Task: estimate the HSE06 result for FeP2O7 (P-1).
Answer: sizes of the largest moments within atomic spheres (Fe) 4.07 μB and sizes of the largest moments within atomic spheres (O) 0.56 μB